Calculated properties

| crystal | symmetry | method | remark | result |
|---|---|---|---|---|
| CoPt₄Fe₅ | P4/mmm, No. 123 | hybrid DFT (HSE06) | another spin order may be lower | magnetic moment 20.22 μB/formula unit |
| CrPdLiF₆ | P3̄1c, No. 163 | DFT (r2SCAN) | - | total spin moment 1.00 μB/formula unit |
| AlNi₇ | Fm3̄m, No. 225 | DFT (r2SCAN) | - | total magnetic moment per formula unit 3.84 μB |
| Nb₂SnBiS₄ | P3m1, No. 156 | r²SCAN+rVV10 | - | magnetic moment 0.00 μB per formula unit |
| SnF₂ | P3̄m1, No. 164 | DFT (r2SCAN) | - | magnetic moment per formula unit 0.00 μB |
| VTi₄C₅ | I4/m, No. 87 | DFT-PBEsol | - | total magnetic moment 0.00 μB/formula unit |
| C₁₇H₁₄BrMnN₂O₄S | P1̄, No. 2 | r²SCAN+rVV10 | - | total spin moment 0.00 μB/formula unit |
| TiMnBa₂O₆ | Fm3̄m, No. 225 | DFT (r2SCAN) | - | total spin moment per formula unit 0.00 μB |
| half-Heusler PtYSb | - | HSEsol | - | net moment m per formula unit 0.00 μ_B |
| AlPd₂Lu | Fm3̄m, No. 225 | DFT (r2SCAN) | - | net moment 0.00 μB/formula unit |
| V₃Cr₂N₃ | I4/mmm, No. 139 | DFT (r2SCAN) | the magnetic order is undecided | total magnetic moment 0.00 μB/formula unit |
| Bi₂MnNa₂ | Ibam, No. 72 | DFT (r2SCAN) | - | net magnetic moment 3.0 μB per formula unit |